Calculated properties

crystal, symmetry, system, theory, average nearest-neighbor distance around Sr (CN = 12) [Å]
BaSrTi2O6, "Pmma, no. 51", 2/2 superlattice, r²SCAN, 2.773